CrEuGeO5 [Pbam]; r2SCAN+U; ΔE_hull 0.0 meV atom⁻¹; mass density 6.50 g/cm^3
P4_12_12 SiO2 (101)/P3_121 GeO2 (10-10) interface, lattice match 2; r2SCAN+rVV10; shortest nearest-neighbour distance across the interface 1.63 Å